compound  space group  functional  remark  result
monoclinic AgCrMo3O8  Cm, monoclinic  r2SCAN  another spin order may be lower  net moment 9.01 μB/formula unit
orthorhombic ScGeAsS2  Pmn2_1, orthorhombic  r2SCAN  -  total magnetic moment 0.00 μB per formula unit
monoclinic MgInGaTe2Se2  C2, monoclinic  r2SCAN  -  magnetic moment per formula unit 0.00 μB
Fe5Ga2Si  P4/mmm  r2SCAN  -  total spin moment 0.00 μB per formula unit